Simulation summary

crystal, space group, theory, lattice constant a [Å], lattice constant c [Å], density [g/cm³], mean distance to the nearest neighbour [Å]
NaBC, P63/mmc, r²SCAN, 2.808, 8.306, 2.682, 1.959